Simulation summary

At the r2SCAN+rVV10 level, ScAlN₂(110) [Pmc2₁] [wurtzite (10-10)] deposited on LaSF(001) [P4/nmm] shows a work of separation of 0.98 J/m², a shortest distance across of 2.42 Å and an interface dipole of -1.45 eV. According to r²SCAN, CsLiUF₈ (I4̄) has an electron density of states mass of 29 m_e, an effective density of conduction states at 300 K of 3.9e+21 per cm³, a distance to the next conduction band of 0.07 eV, a hole mass of 13 m_e, a hole density of states mass of 13 m_e and an effective density of valence states at 300 K of 1.2e+21 per cm³. According to r2SCAN+rVV10 shifted to the HSE06 gap, C₅H₃ClCuNS (P2₁/c) has a refractive index at 589 nm (at 5° from c) of 2.01, a refractive index at 589 nm (along b) of 2.54 and a refractive index at 589 nm (nearly perpendicular to the bc plane) of 2.80. At the r2SCAN+rVV10 level, La₂PdS₃ (C2/c) shows a mean phonon frequency (La) of 109 cm-1, a mean phonon frequency (Pd) of 90 cm-1 and a mean phonon frequency (S) of 232 cm-1. At the r²SCAN level, Pd₆Cu₅Ga (Cmmm) shows an elastic constant (C11) of 285 GPa, an elastic constant (C12) of 82.0 GPa, an elastic constant (C13) of 157 GPa, an elastic constant (C22) of 283 GPa, an elastic constant (C23) of 157 GPa and an elastic constant (C33) of 208 GPa. According to r2SCAN+rVV10, Pd2Te3Se (C2/m) has a calculated band gap of 0.0 eV. At the r²SCAN level, Sr₂PtO₃ (Immm) (remark: has imaginary modes) shows an electronic permittivity of 5.07, a refractive index of 2.25, a birefringence of 0.103, a reflectance below the gap of 0.148, an electronic polarisability of 12.6 Å³ per formula unit and a highest polar longitudinal frequency of 762 cm-1. According to r2SCAN+rVV10, Y₄Bi₂AsSe (P2/m) has a volume of 27 Å³/atom. At the r2SCAN with HSE06 band edges level, amorphous ZrO₂ covered by crystalline NbZr, with 7 O/nm² at the interface (remark: a learned potential made the glass; doubtful) shows a hole barrier of 4.131 eV. According to r²SCAN, a CaYPd₄In₂(101̄0) slab (P6̄m2) (half a plane of In termination above CaPd₂) has a work function of 3.7 eV. At the HSE06 + SOC level, hole carriers in potassium arsenite (KAsO₂) (Pbcm) (remark: The holes are so heavy that they may hop rather than move in bands, which the calculation assumes) shows a highest power factor over relaxation time (300 K) of 15 ×10¹⁰ W/(m K² s), a highest power factor over relaxation time (600 K) of 20 ×10¹⁰ W/(m K² s) and a highest power factor over relaxation time (900 K) of 20 ×10¹⁰ W/(m K² s). At the SCAN+rVV10 level, molybdenum diphosphide (MoP₂) (C2/m) (at 12 GPa) shows a volume of 14 Å³/atom. According to r²SCAN, Ca₄Au₃Ge (Pmm2) has an elastic constant (C11) of 60.6 GPa, an elastic constant (C12) of 44.1 GPa, an elastic constant (C13) of 35.6 GPa, an elastic constant (C22) of 87.6 GPa, an elastic constant (C23) of 38.1 GPa and an elastic constant (C33) of 91.3 GPa. According to r2SCAN+rVV10 shifted to the HSE06 gap, Cs₃YSc₂Se₆ (C2/m) has a refractive index at long wavelengths of 2.37, an electronic permittivity of 5.60, a refractive index at 589 nm of 2.55, a birefringence at long wavelengths of 0.091, a birefringence at 589 nm of 0.142 and an onset of direct absorption at 1 per μm of 3.16 eV. According to r2SCAN+rVV10 with HSE06 band edges, SiGe(110) [F4̄3m] deposited on Ge(100) [Fd3̄m], coincidence cell 3 has a valence offset (film less substrate) of -0.442 eV and a conduction offset (film less substrate) of -0.105 eV. At the TM level, Pd₄Zn₃Al (I4/mmm) (remark: doubtful: the cell isn't fully relaxed) shows a density of states within about 0.2 eV of the Fermi level of 0.348 states/eV per atom.